optB88-vdW run on AlGa3N4(11-20) slab (space group R3m), 4.7 Å film (remark: doubtful: it includes the strain energy of another functional's geometry) finished: E_surf = 2.29 J m-2
r2SCAN+rVV10 run on KNaNbCl6 (space group P-31c) finished: VBM offset between the two spin channels = 2.56 eV, spin splitting between the conduction band edges = 0.45 eV
r2SCAN shifted to the HSE06 gap run on Dy3O4Br (space group Cmcm) finished: refractive index in the long-wavelength limit = 1.92, ε∞ = 3.70, 589 nm refractive index = 1.95, double refraction at long wavelengths = 0.012, birefringence Δn at 589 nm = 0.014, Abbe no. = 43
r2SCAN + SOC run on AlNi6Zn (space group P4/mmm) finished: MAE/V = 0.028 MJ/m³, magnetocrystalline energy = 0.0026 meV per magnetic atom, spin magnetization μ₀M = 0.31 T
r2SCAN+rVV10 shifted to the HSE06 gap run on AsS3Sb (space group Pnma) finished: calculated blueshift of the absorption onset from the bandgap = 0.14 eV, lowest photon energy with direct absorption coefficient α_dir ≥ 10 μm⁻¹ = 2.35 eV, direct absorption coefficient at 589 nm = 3.5 per μm, ideal solar conversion efficiency of a 0.5 micron thick PV cell without phonon-assisted absorption = 20.0 %
r2SCAN+rVV10 run on amorphous In-Sn-Zn-Si-O (cation ratio In:Sn:Zn:Si = 65:15:14:6) (remark: a learned potential made the glass) finished: mass density (ρ) = 6.437 g/cm3, Young's modulus E = 107.111 GPa, average number of nearest neighbors per cation = 5.433, mean bond distance = 2.104 Å, formation energy per atom (E_form) = -1.831 eV per atom
r2SCAN+rVV10 with HSE06 band edges run on film of P2/c indium niobate (110) on Ia-3 indium oxide (110) finished: ΔEv (InNbO4 relative to In2O3) = -0.14 eV, ΔEc (InNbO4 relative to In2O3) = 2.12 eV
r2SCAN+rVV10 run on MnGe2I6 (space group C2/m), on the lattice of MgGe2I6 finished: net spin moment = 0.56 μB/atom
r²SCAN run on Fr4O7PdSi2 (space group P-1) finished: non-SOC r2SCAN band gap = 2.37 eV
r²SCAN run on GaMnY (space group P4/nmm) finished: ΔHf = -0.52 eV per atom
r²SCAN run on LaPt2Zn (space group R-3m) finished: width of the hyperbolic region = 0.00 eV, mean interband ε″ (800–2500 nm) = 36
r²SCAN run on AlAuTi(11-20) slab (space group P-6m2), 8.7 Å film finished: electronic density of states near the Fermi level (within about 0.2 eV) = 1.063 states/eV per atom